Computed values

Within the Wannier-Mott model (on r2SCAN's masses and permittivity), SnCdLu6O12 (R3) (remark: by the Wannier-Mott model) is found to have a calculated exciton binding energy included in the optical gap of 0.29 eV.